crystal & symmetry & method & result \\
\hline
K4BiSbO5 & Amm2, No. 38 & MACE-MPA-0 (machine-learned potential) & cell volume V 509.5 Å³; number of formula units Z 2 \\
NaAs3 & R-3m, No. 166 & PET-MAD-S 1.6 (machine-learned potential) & volume of the conventional unit cell (hexagonal axes) 412.7 Å³; number of formula units Z 3 \\
CuCdSn2O6 & R3, No. 146 & SevenNet-0 (machine-learned potential) & volume of the unit cell (hexagonal axes) 378.2 Å³; number of atoms in the cell 30 \\
Nd2CoMnO6 & P21/m, No. 11 & r2SCAN+U & unit cell volume (20 atoms) 232.6 Å³; volume per atom 11.63 Å³ \\
Zr2MoAu & P4/mmm, No. 123 & r2SCAN+SOC & conventional cell volume (Z = 1) 76.52 Å³ \\
Al2CS & I-42d, No. 122 & r2SCAN+rVV10 & unit cell volume 241.8 Å³; number of atoms in the cell 16 \\
Si2CGe & C2, No. 5 & DFT (PBEsol) & cell volume (24 atoms) 357.9 Å³; volume per atom 14.91 Å³ \\
Ba2PCl & R-3m, No. 166 & r2SCAN+rVV10 & unit cell volume (hexagonal axes, 12 atoms) 417.5 Å³; volume per atom 34.79 Å³ \\